Task: estimate the DFT-r2SCAN result for Lu2Ni2In (P4/mbm, tetragonal).
Answer: lightness in the CIE L*a*b* color space 80, a* -1, CIE b* 3 and C* (CIELAB color) 4

Task: estimate the DFT-r2SCAN result for SrNi4Zn8 (I4/mmm, tetragonal).
Answer: lightness in the CIE L*a*b* color space 80, a* 0.00, CIE b* 0.00 and C* (CIELAB color) 1

Task: estimate the DFT-r2SCAN result for SrCu2Ga2 (I4/mmm, tetragonal).
Answer: lightness in the CIE L*a*b* color space 91, a* -2, CIE b* 8 and C* (CIELAB color) 9

Task: estimate the DFT-r2SCAN result for Mo2FeNi3 (P63/mmc).
Answer: lightness in the CIE L*a*b* color space 84, a* 1, CIE b* 0.00 and C* (CIELAB color) 1